Computed values

Co4Ni2Pt3 (C2/m); HSE06 hybrid DFT; conventional cell volume (Z = 2): 240.5 Å³
Sr2MnCoO6 (Fm-3m); optB88-vdW; unit cell volume: 445.2 Å³; number of atoms in the cell: 40
Au4InGe (P-6m2); DFT (PBE); unit cell volume: 115.5 Å³; number of atoms in the cell: 6
BaCa2Ti2H14 (I4/mmm); r2SCAN meta-GGA; unit cell volume: 367.5 Å³; number of atoms in the cell: 38
4H-Si (P63/mmc); r2SCAN meta-GGA; unit cell volume: 160.9 Å³; number of atoms in the cell: 8
ruthenium ditelluride (Pa-3); DFT (PBE); volume of the unit cell (12 atoms): 267.8 Å³; volume per atom: 22.32 Å³
ZnCo3C (Pm-3m); DFT (PBEsol); cell volume (Z = 1): 50.07 Å³
MgCdZn2S4 (P3m1); PET-OMAD-S (machine-learned potential); unit-cell volume: 171.0 Å³; number of formula units Z: 1; volume per atom: 21.38 Å³
CuZnN (F-43m); WC; unit cell volume: 129.5 Å³; number of atoms in the cell: 12
cubic BaF2 (Fm-3m); DFT (PBEsol); unit cell volume (Z = 4): 234.4 Å³; volume per atom: 19.53 Å³
HfAu (P4/nmm); DFT (PBEsol); conventional cell volume (4 atoms): 75.36 Å³
Cs2NaAgCl6 (Fm-3m); r2SCAN meta-GGA; volume of the conventional unit cell: 1160 Å³; number of formula units Z: 4; volume per atom: 28.99 Å³